DFT results

[PBEsol+DMFT] V-W-Cr compound V5W2Cr (I4/mmm), under 6 GPa: γel = 26.552 mJ/(mol K²)
[PBEsol+DMFT] SrRuN3 (Cmcm): γel = 4.680 mJ/(mol K²)
[PBEsol+DMFT] titanium manganese silicide (Ti2Mn3Si) (P63/mmc): γel = 20.334 mJ/(mol K²)
[PBEsol+DMFT] calcium ruthenium rhodium germanide (Ca2RuRhGe2) (P-4m2): γel = 8.346 mJ/(mol K²)
[PBEsol+DMFT] Cr-Ir compound CrIr3 (Pmmn): γel = 10.396 mJ/(mol K²)
[PBEsol+DMFT] ruthenium tungsten oxide (RuWO4) (Cmmm): γel = 9.666 mJ/(mol K²)
[PBEsol+DMFT] Mn-Al compound MnAl (Pm-3m), uniaxial [111] strain of +1.5%: γel = 44.56 mJ/(mol K²)
[PBEsol+DMFT] Ru-Ag compound Ru2Ag (R32): γel = 14.826 mJ/(mol K²)
[PBEsol+DMFT] Y-Pd-Ag compound Y2PdAg (P4/mmm), +2% biaxial strain parallel to (110): γel = 8.128 mJ/(mol K²)
[PBEsol+DMFT] Co-Ag-Al compound CoAgAl5 (R3m): γel = 13.909 mJ/(mol K²)
[PBEsol+DMFT] Ca-Zr-Ti-Pt compound CaZrTiPt2 (I-4m2): γel = 7.990 mJ/(mol K²)
[PBEsol+DMFT] Mg-Zr-Mn compound Mg2Zr2Mn (I4/mmm), uniaxial [110] strain of -1%: γel = 9.785 mJ/(mol K²)